Task: estimate the r2SCAN+U result for the potassium silver neptunium chloride K<sub>2</sub>AgNpCl<sub>8</sub> (P2/m).
Answer: ΔE<sub>f</sub> -1.7 eV per atom

Task: estimate the PBEsol+DMFT result for MoMn<sub>2</sub>Ga intermetallic (Fm-3m).
Answer: long-time d-shell moment in the paramagnet (maximum over sites) 1.701 μ_B, largest instantaneous d-electron local moment 2.611 μ_B and quasiparticle mass enhancement 1/Z 3.246

Task: estimate the r2SCAN+rVV10 shifted to the HSE06 gap result for C30H22N2 (P-1).
Answer: zero-frequency electronic refractive index 1.97, electronic dielectric constant 3.87, real part of the complex refractive index at 589 nm 2.13, static electronic birefringence 0.515, birefringence (λ = 589 nm) 0.797 and direct-transition absorption onset at α = 1 × 10⁴ cm⁻¹ 2.90 eV

Task: estimate the PBEsol result for Hg<sub>3</sub>Se<sub>2</sub>Cl<sub>2</sub> (I2<sub>1</sub>3).
Answer: frequency of the lowest Γ-point optical mode (negative values denote imaginary frequencies) 18.98 cm-1